Calculations on the KNbO3/KTa0.75Nb0.25O3 interface, (001) orientation, at the in-plane lattice constant of KNbO3 with a dielectric-dependent hybrid + SOC yield a VBM of KNbO3 relative to KTa0.75Nb0.25O3 of 0.155 eV, a computed E_g(KNbO3) of 2.889 eV and a computed E_g(KTa0.75Nb0.25O3) of 3.441 eV.
Calculations on the KNb0.5Sb0.5O3/KNbO3 interface, (001) orientation, at the in-plane lattice constant of KNb0.5Sb0.5O3 with a dielectric-dependent hybrid + SOC yield a VBM of KNb0.5Sb0.5O3 relative to KNbO3 of -0.444 eV, a computed E_g(KNb0.5Sb0.5O3) of 4.527 eV and a computed E_g(KNbO3) of 2.909 eV.
Calculations on ZnO/Mg0.0625Cd0.125Zn0.8125O on ZnO(0001) with HSE06 + SOC (remark: this method failed a lab check: barrier for holes) yield a VBM of ZnO relative to Mg0.0625Cd0.125Zn0.8125O of -0.042 eV.
Calculations on the CdSTe (Te fraction 0.1875)/AlAsSb (Sb fraction 0.375) interface, (110) orientation, at the in-plane lattice constant of InP with HSE06 + SOC yield a VBM of CdS0.8125Te0.1875 relative to AlAs0.625Sb0.375 of -0.877 eV, a computed E_g(CdS0.8125Te0.1875) of 1.502 eV and a computed E_g(AlAs0.625Sb0.375) of 1.568 eV.
Calculations on the LaLuO3/PbZrO3 interface, (001) orientation, at the in-plane lattice constant of PbZrO3 with a dielectric-dependent hybrid + SOC yield a VBM of LaLuO3 relative to PbZrO3 of -0.395 eV, a computed E_g(LaLuO3) of 6.609 eV and a computed E_g(PbZrO3) of 3.495 eV.
Calculations on La0.5Y0.5ScO3/PbHf0.5Ti0.5O3 on La0.5Y0.5ScO3(001) with a dielectric-dependent hybrid + SOC yield a VBM of La0.5Y0.5ScO3 relative to PbHf0.5Ti0.5O3 of -0.961 eV, a computed E_g(La0.5Y0.5ScO3) of 6.31 eV and a computed E_g(PbHf0.5Ti0.5O3) of 3.26 eV.